rhombohedral ordered Bi2Te1.5Se1.5 (R3m), interstitial hydrogen atom by a hydrogen-like model (on r2SCAN+rVV10's band mass) (remark: a hydrogen-like estimate) → defect's deepest level, from the nearer band edge 0.00 eV, defect's donor level, below the conduction-band bottom 0.00 eV
Nb4SiBi2 (I4/mcm) by DFT-r2SCAN → shear modulus 72.3 GPa, Young's modulus 181 GPa, Poisson ratio 0.25, density 9.70 g/cm³, hydrostatic bulk modulus 117 GPa, universal anisotropy index 0.14
monoclinic AsMg3P (P2_1/m) by r2SCAN and r2SCAN+rVV10 → static dielectric constant 11
tetragonal Al8CaCu4 (I4/mmm) by DFT-r2SCAN → mean phonon frequency (Ca) 205 cm-1, mean phonon frequency (Cu) 150 cm-1, mean phonon frequency (Al) 258 cm-1
hexagonal As2NiTb2 (P6_3/mmc) by DFT-r2SCAN → field gradient Vzz (Ni) 3.72 ×10²¹ V/m², field gradient's asymmetry (Ni) 0.00, quadrupole coupling size (Ni) 14.6 MHz, highest NQR line (Ni) 7.30 MHz
trigonal Hf2Rh3Ti (P-3m1) by DFT-r2SCAN → mean Bader basin volume (Hf) 13.0 Å³, mean Bader basin volume (Ti) 10.2 Å³, mean Bader basin volume (Rh) 20.8 Å³
Hf2Si on Si(111), with segregated Cl by DFT-r2SCAN → interface energy 0.77 J/m²
MgZn3Se4 (P-43m), at 300 K by DFT-r2SCAN → lattice thermal conductivity 13 W/(m K), isotopically pure lattice thermal conductivity 14 W/(m K), lattice thermal conductivity in 100 nm grains 6.4 W/(m K), lattice thermal diffusivity 7.9 mm²/s, isochoric heat capacity 1.65 MJ/(m³ K), heat capacity weighted anharmonic linewidth percent of frequency 0.78
monoclinic AsCu4KS4 (P2_1) by DFT-r2SCAN → energy above hull 21 meV/atom, cohesive energy 3.58 eV/atom, density 4.26 g/cm³
monoclinic As4BaIn2Sr2 (C2/m) by r2SCAN+rVV10 → elastic constant (C46) -3.7 GPa
Ra3Sn2O5S2 (I4/mmm) by DFT-HSE06 → calculated band gap 1.2 eV
tetragonal Cu2RhZr (I-4m2) by DFT-r2SCAN → formation energy -0.4 eV/atom
rhombohedral S3Te4Y8Zn (R-3m) by r2SCAN+rVV10 → interband ε2 (0.5 eV) 43, interband ε2 (0.75 eV) 25, interband ε2 (1 eV) 18, interband ε2 (1.25 eV) 13, interband ε2 (1.5 eV) 14, interband ε2 (2 eV) 7.2
orthorhombic GeMoSc (Pnma) by DFT-r2SCAN → field gradient Vzz (Sc) 1.29 ×10²¹ V/m², field gradient's asymmetry (Sc) 0.46, quadrupole coupling size (Sc) 6.87 MHz, highest NQR line (Sc) 1.44 MHz, field gradient Vzz (Mo) 5.13 ×10²¹ V/m², field gradient's asymmetry (Mo) 0.80
hexagonal Ag2Ga6Mg (P6/mmm) by DFT-r2SCAN → resistivity times mean free path along worst axis 8.87 ×10⁻¹⁶ Ω m²
alpha-SnO (P4/nmm), -3% uniaxial strain along [110], other dimensions held by HSEsol → calculated band gap 0.0 eV [measured: unstrained SnO (P4/nmm): band gap = 0.7 eV (indirect, optical absorption)]
monoclinic C19H16ClRh (C2) by r2SCAN+rVV10 → field gradient Vzz (Rh) 2.76 ×10²¹ V/m², field gradient's asymmetry (Rh) 0.46, field gradient Vzz (Cl) -11.9 ×10²¹ V/m², field gradient's asymmetry (Cl) 0.26, quadrupole coupling size (Cl) 23.4 MHz, highest NQR line (Cl) 11.9 MHz
monoclinic CrFeLi2O8P2 (P2_1/m) by r2SCAN+U → hole mass (along b) 7.8 m_e, hole mass (at 2° from a) 48 m_e
elpasolite CuF6NaRb2 by r2SCAN+U → shear modulus 29 GPa, Young's modulus 73 GPa
tetragonal ordered Mg0.5Zn0.5Te (I-42d), biaxial ε∥ = -0.5%, (110) plane by DFT-HSE06 → volume 31 Å³/atom
olivine-type Al2BeO4, (211)-oriented surface by DFT-r2SCAN (remark: may be polar) → surface energy 2.3 J/m2
Er3CrS6 (Pnnm), at 600 K by DFT-r2SCAN → median speed (heat carriers along the best direction) 1.8 km/s, median lifetime (heat carriers along the best direction) 3.3 ps
Hf3NiRu2GaAl2 (Amm2) by DFT-r2SCAN → states at the Fermi level per eV per atom of its element (Hf 5d) 0.57, states at the Fermi level per eV per atom of its element (Ni 3d) 0.48, states at the Fermi level per eV per atom of its element (Ru 4d) 0.50, states at the Fermi level per eV per atom of its element (Ga 4s) 0.018, states at the Fermi level per eV per atom of its element (Ga 4p) 0.40, states at the Fermi level per eV per atom of its element (Al 3p) 0.44
rhombohedral Fe3Te4 (R-3) by DFT-r2SCAN → states at the Fermi level per eV per atom of its element (Fe 3d) 0.34, states at the Fermi level per eV per atom of its element (Te 5s) 0.009, states at the Fermi level per eV per atom of its element (Te 5p) 0.44